r2SCAN+rVV10 with HSE06 band edges run on F-43m ZnS(110)/R3m KNO3(11-20) junction finished: Ev(ZnS) - Ev(KNO3) = 2.14 eV, Ec(ZnS) - Ec(KNO3) = 0.49 eV
r2SCAN+rVV10 with HSE06 band edges run on Fm-3m AgCl(100)/Fm-3m K2Pt(110) junction, coincidence cell 3 finished: Ev(AgCl) - Ev(K2Pt) = -1.18 eV, Ec(AgCl) - Ec(K2Pt) = -0.642 eV
r2SCAN+rVV10 with HSE06 band edges run on Pnma LaLuO3(100)/F-43m ZnSe(110) junction finished: Ev(LaLuO3) - Ev(ZnSe) = -1.57 eV, Ec(LaLuO3) - Ec(ZnSe) = 2.65 eV
r2SCAN+rVV10 with HSE06 band edges run on Fm-3m NaF(100) on Immm Rb2PtS2(001) finished: Ev(NaF) - Ev(Rb2PtS2) = -5.57 eV, Ec(NaF) - Ec(Rb2PtS2) = 0.859 eV
r2SCAN+rVV10 with HSE06 band edges run on P42/nmc ZrO2(101) on Cmcm Al2TiO5(010) finished: Ev(ZrO2) - Ev(Al2TiO5) = -0.01 eV, Ec(ZrO2) - Ec(Al2TiO5) = 0.96 eV
r2SCAN+rVV10 with HSE06 band edges run on R-3c InF3(0001)/I-42d SiO2(101) junction finished: Ev(InF3) - Ev(SiO2) = -2.40 eV, Ec(InF3) - Ec(SiO2) = -3.79 eV
r2SCAN+rVV10 with HSE06 band edges run on Cmcm Gd3NbO7(100) on Fm-3m CaF2(110) (remark: 4f levels left out) finished: Ev(Gd3NbO7) - Ev(CaF2) = 2.91 eV, Ec(Gd3NbO7) - Ec(CaF2) = -2.32 eV
r2SCAN+rVV10 with HSE06 band edges run on Pm-3m LaAlO3(110) on R-3 BiI3(01-12) finished: Ev(LaAlO3) - Ev(BiI3) = -1.09 eV, Ec(LaAlO3) - Ec(BiI3) = 1.78 eV
r2SCAN+rVV10 with HSE06 band edges run on P42/m La2Pd2O5(100) on Pmc21 AlInN2(110) [wurtzite (10-10)] finished: Ev(La2Pd2O5) - Ev(AlInN2) = -0.42 eV, Ec(La2Pd2O5) - Ec(AlInN2) = -0.08 eV
r2SCAN+rVV10 with HSE06 band edges run on Pm-3m CsHgF3(110) on I-42d CuGaSe2(110) finished: Ev(CsHgF3) - Ev(CuGaSe2) = -1.74 eV, Ec(CsHgF3) - Ec(CuGaSe2) = -0.772 eV
r2SCAN+rVV10 with HSE06 band edges run on I4/mcm AgAuF4(100)/P63mc ZnO(11-20) junction finished: Ev(AgAuF4) - Ev(ZnO) = -0.596 eV, Ec(AgAuF4) - Ec(ZnO) = -0.816 eV
r2SCAN+rVV10 with HSE06 band edges run on P-3m1 CaMg2N2(0001)/I-42d CuBSe2(110) junction, coincidence cell 2 finished: Ev(CaMg2N2) - Ev(CuBSe2) = 0.752 eV, Ec(CaMg2N2) - Ec(CuBSe2) = 1.71 eV
r2SCAN+rVV10 with HSE06 band edges run on P4/nmm CaHI(001)/P63/mmc WSe2(0001) junction finished: Ev(CaHI) - Ev(WSe2) = -1.51 eV, Ec(CaHI) - Ec(WSe2) = 0.99 eV
r2SCAN+rVV10 with HSE06 band edges run on Fm-3m MgSe(100)/P-4m2 AlGaAs2(100) [zincblende (110)] junction finished: Ev(MgSe) - Ev(AlGaAs2) = -1.59 eV, Ec(MgSe) - Ec(AlGaAs2) = -0.80 eV
r2SCAN+rVV10 with HSE06 band edges run on P-3m1 MgO2H2(0001)/P-3m1 CaMg2N2(0001) junction finished: Ev(MgO2H2) - Ev(CaMg2N2) = -2.76 eV, Ec(MgO2H2) - Ec(CaMg2N2) = 0.482 eV
r2SCAN+rVV10 with HSE06 band edges run on Fm-3m NiO(100) on Pnma SrSnO3(010) finished: Ev(NiO) - Ev(SrSnO3) = 1.06 eV, Ec(NiO) - Ec(SrSnO3) = 2.11 eV